MgS2O7 (P-1), N on O's site, site 2i at 0.22 0.52 0.86 | r2SCAN with HSE06 band edges | (0/-1) level relative to the valence band maximum 2.99 eV | (0/-1) level's depth below the conduction band minimum 4.87 eV
orthorhombic CuIr2O6 (No. 65) | r2SCAN | area-averaged γ of the equilibrium crystal shape (ECS) 1.05 J/m2 | fraction of the Wulff shape covered by the predominant {hkl} family 48 % | flatness of the equilibrium crystal shape 1.97 | elongation of the equilibrium crystal habit 1.16 | sphericity of the equilibrium crystal shape 0.83 | 5 nm particle formation energy -0.711 eV/atom
AuAsTe (Pca21) | r2SCAN+rVV10 | formation enthalpy -0.02 eV/atom
Ti3Ru (Immm) | r2SCAN | imaginary part of the interband dielectric function at 3 eV 19 | imaginary part of the interband dielectric function at 5 eV 11
CuPt-ordered In2AsP (R3m), P on As's site, in the growth that favours it most | r2SCAN+rVV10 with HSE06 band edges | defect formation energy of the 0 charge state for EF at the valence band edge 0.14 eV
monoclinic La3Rh4In2 (No. 12) | r2SCAN | intraband plasma frequency 3.29 eV | rms band velocity at the Fermi level 3.98 ×10⁵ m/s | interconnect figure of merit ρλ 19.3 ×10⁻¹⁶ Ω m² | minimum unscreened plasma frequency 2.37 eV | maximum plasma frequency 4.09 eV | ρλ along the most favorable axis 13.4 ×10⁻¹⁶ Ω m²
trigonal PbThI6 (No. 163), hydrogen interstitial defect | r2SCAN+rVV10, against HSE06's band edges | donor ionization energy 2.24 eV | acceptor CTL w.r.t. VBM 1.63 eV | deepest defect level measured from the nearest band edge 1.63 eV
orthorhombic Hf8RuTe6 (No. 59) | HSE06 | calculated energy gap 0.00 eV
Y2Se3 (C2/m), holes | HSE06+SOC | S (600 K, doping 1e+18 cm⁻³) 569 μV/K | S (600 K, doping 1e+19 cm⁻³) 372 μV/K | S (600 K, doping 1e+20 cm⁻³) 190 μV/K | S (600 K, doping 1e+21 cm⁻³) 66 μV/K
cubic TaMnCo4 (No. 216) | r2SCAN | orbital-resolved DOS at EF for Ta 5d (eV⁻¹ per Ta atom) 0.70 | orbital-resolved DOS at EF for Mn 3d (eV⁻¹ per Mn atom) 0.35 | orbital-resolved DOS at EF for Co 3d (eV⁻¹ per Co atom) 0.83
tetragonal MgTiPd (No. 129), neutral vacant titanium site, 54-atom cell | MS0 | D(E) averaged from about 0.4 eV below to about 0.4 eV above EF 0.630 states/eV per atom
cubic CaY3BiSe3 (No. 221) | r2SCAN+rVV10 | atomic volume 26.2 Å³ per atom
orthorhombic CrCl2F (No. 71) | HSE06 | max abs(m) in Cr atomic spheres 2.44 Bohr magnetons
orthorhombic GeI3Br4 (No. 38) | r2SCAN+rVV10 | intraband plasma frequency 2.52 eV | rms band velocity at the Fermi level 12.2 ×10⁵ m/s | interconnect figure of merit ρλ 93.8 ×10⁻¹⁶ Ω m² | minimum unscreened plasma frequency 0.04 eV | maximum plasma frequency 4.36 eV | ρλ along the most favorable axis 31.4 ×10⁻¹⁶ Ω m²
triclinic C15H11NO4S (No. 2) | r2SCAN+rVV10 | splitting of the top two valence bands 0.00 eV
tetragonal KGd2YO4I2 (No. 123) | r2SCAN+rVV10 (remark: the magnetic order is undecided) | largest atomic magnetic moment 6.81 Bohr magnetons | net magnetization 0.00 T | energy gain of the FM state over the most stable alternative spin configuration -3 meV per magnetic atom